Simulation summary

Li₅TcN₄ [Pmmn] by r2SCAN => volume of the conventional unit cell (20 atoms) 212.2 Å³
Ba8In8O19 [Cm] by HSE06 => volume of the conventional unit cell (Z = 2) 1212 Å³
Nb₆Ni₁₆Si₇ [Fm3̄m] by r2SCAN => volume of the conventional unit cell 1394 Å³, number of atoms in the cell 116
wurtzite HgTe [P6₃mc] by r2SCAN => volume of the conventional unit cell (Z = 2) 142.5 Å³
CuAgIn2Sb2S8 [Imm2] by PBEsol => volume of the conventional unit cell 607.7 Å³, number of formula units Z 2, volume per atom 21.70 Å³
Sc₂V₃Sb₄ [P6₃/mmc] by r²SCAN+rVV10 => volume of the conventional unit cell (18 atoms) 389.0 Å³
In₂SnS [I4̄2d] by r2SCAN => volume of the conventional unit cell (Z = 4) 496.9 Å³
TaPV2O10 [P4] by PBE => volume of the conventional unit cell (14 atoms) 180.3 Å³
YAgZn11 [C2/m] by r2SCAN => volume of the conventional unit cell (Z = 2) 402.5 Å³
Hf₅NbPd₄Al₆ [Amm2] by PBEsol => volume of the conventional unit cell 566.7 Å³, number of atoms in the cell 32
AgZn2(PO4)2 [P21/c] by r2SCAN => volume of the conventional unit cell (26 atoms) 307.8 Å³
Mg₂CdHgTe₄ [Cm] by PBE => volume of the conventional unit cell (16 atoms) 567.5 Å³, volume per atom 35.47 Å³
MgNb₂ [P6₃/mmc] by PBEsol => volume of the conventional unit cell (6 atoms) 106.9 Å³
TaCo5 [Cmmm] by r2SCAN => volume of the conventional unit cell (Z = 2) 139.8 Å³
Cd₃(OH)₆·2H₂O [P2/m] by r²SCAN+rVV10 => volume of the conventional unit cell 193.4 Å³, number of formula units Z 1
YAlB₄ [Pbam] by r2SCAN => volume of the conventional unit cell 244.8 Å³, number of atoms in the cell 24, volume per atom 10.20 Å³
AgPaI₆ [C2/m] by r²SCAN+rVV10 => volume of the conventional unit cell (16 atoms) 636.8 Å³, volume per atom 39.80 Å³
TiVGe₂ [Pmmm] by PET-MAD-S 1.6 (machine-learned potential) => volume of the conventional unit cell 60.36 Å³, number of atoms in the cell 4
BaAg2As2 [P4/mmm] by rev-vdW-DF2 => volume of the conventional unit cell (Z = 1) 121.6 Å³, volume per atom 24.33 Å³
alpha-Co₂Si by MACE-MPA-0 (machine-learned potential) => volume of the conventional unit cell 127.4 Å³, number of formula units Z 4
Au2Ga2SSe3 [C2] by optPBE-vdW => volume of the conventional unit cell 399.6 Å³, number of formula units Z 2, volume per atom 24.97 Å³
Pd₂Pt₉In [P4/mmm] by r2SCAN => volume of the conventional unit cell (12 atoms) 185.9 Å³
half-Heusler LuNiSb [F-43m] by r²SCAN+rVV10 => volume of the conventional unit cell (12 atoms) 238.1 Å³, volume per atom 19.84 Å³
Ta6VFe [Pmmm] by PET-OMat-S (machine-learned potential) => volume of the conventional unit cell 133.6 Å³, number of atoms in the cell 8, volume per atom 16.69 Å³
GeBiSbSe₄ [I4̄m2] by PET-OMat-S (machine-learned potential) => volume of the conventional unit cell 384.1 Å³, number of formula units Z 2
Cu₅Al [P6̄2m] by r2SCAN => volume of the conventional unit cell 71.04 Å³, number of formula units Z 1, volume per atom 11.84 Å³
TcFe₂Co [Cmcm] by PBEsol => volume of the conventional unit cell 173.1 Å³, number of formula units Z 4
SrSnCO [P3m1] by PBEsol => volume of the conventional unit cell 74.57 Å³, number of atoms in the cell 4
CaRu₂BSi₂ [P4/mmm] by PET-OMat-S (machine-learned potential) => volume of the conventional unit cell (6 atoms) 91.04 Å³, volume per atom 15.17 Å³
Cu3In2Sn3 [R-3m] by r²SCAN+rVV10 => volume of the conventional unit cell (hexagonal axes) 489.0 Å³, number of formula units Z 3, volume per atom 20.38 Å³
Li₇BiO₆ [R3] by PET-OMat-S+D3(BJ) (machine-learned potential) => volume of the conventional unit cell (hexagonal axes, Z = 3) 408.3 Å³
HfSc5Ru4Ga2 [I4/mmm] by r2SCAN => volume of the conventional unit cell 412.0 Å³, number of atoms in the cell 24